Calculated properties

FeBe4Zn [F-43m] | r²SCAN | density: 4.71 g/cm³ | cohesive energy: 3.60 eV/atom | states at Fermi level: 0.421 per eV per atom